Calculated properties

Task: estimate the PBEsol result for gold substituting for platinum (site 1 of 4) in Pt9SnZn2 (P4/mmm) (1 in 18).
Answer: density of states N(E) averaged over approximately EF ± 0.4 eV 0.643 states/eV per atom

Q: What does r2SCAN give for a neutral B interstitial in La2Zn4Ga3Sn (P-4m2) (30-atom cell)?
A: The density of states N(E) averaged over approximately EF ± 0.4 eV is 0.326 states/eV per atom.

Task: estimate the r²SCAN-L result for Mo3InO9 (P6mm) (+1.2% uniaxial strain along [0001]).
Answer: density of states N(E) averaged over approximately EF ± 0.4 eV 0.223 states/eV per atom, spin polarisation near the Fermi level 58.70 % and maximum site-projected spin moment 0.316 Bohr magnetons

Q: What does r2SCAN give for AuPd8 (C2/m)?
A: The density of states N(E) averaged over approximately EF ± 0.4 eV is 1.645 states/eV per atom.

Q: What does LDA give for neutral germanium on the cobalt site (6-fold site) in Co7Ge3Si3Ti4 (R3m) (34-atom cell)?
A: The density of states N(E) averaged over approximately EF ± 0.4 eV is 0.811 states/eV per atom.

Q: What does r2SCAN give for N9Ta8V (R3m) (far pair)?
A: The density of states N(E) averaged over approximately EF ± 0.4 eV is 0.050 states/eV per atom.

Q: What does r2SCAN give for NbRuTaV (Imma)?
A: The density of states N(E) averaged over approximately EF ± 0.4 eV is 0.602 states/eV per atom, the highest Gamma-point phonon wavenumber of the calculated cell is 285.8 1/cm and the formation energy referenced to the P4/mmm phases of Ta2NbRu and V2NbRu is 42.83 meV/atom.

Task: estimate the vdW-DF-cx result for Al substituting for Zn (12-fold site) in Hf3Zn3N (Fd-3m) (1 in 12).
Answer: density of states N(E) averaged over approximately EF ± 0.4 eV 0.575 states/eV per atom

Q: What does rev-vdW-DF2 give for a neutral vacancy on the zirconium sublattice (site 1 of 3) in HfN5NbZr3 (R3m) (30-atom cell)?
A: The density of states N(E) averaged over approximately EF ± 0.4 eV is 0.325 states/eV per atom.

Q: What does SCAN+rVV10 give for strontium substituting for uranium in B3ReU (P6_3/mmc) (1 in 6)?
A: The density of states N(E) averaged over approximately EF ± 0.4 eV is 0.464 states/eV per atom.

Task: estimate the r2SCAN result for Ag2CoSb8 (P-1) (on the lattice of CoNi2Sb8).
Answer: density of states N(E) averaged over approximately EF ± 0.4 eV 0.403 states/eV per atom

Q: What does r2SCAN give for Mn substituting for Ir (next to 12 Ir) in RuIr7 (Fm-3m) (1 in 28)?
A: The density of states N(E) averaged over approximately EF ± 0.4 eV is 0.922 states/eV per atom, the spin polarisation near the Fermi level is -0.47 % and the maximum site-projected spin moment is 3.572 Bohr magnetons.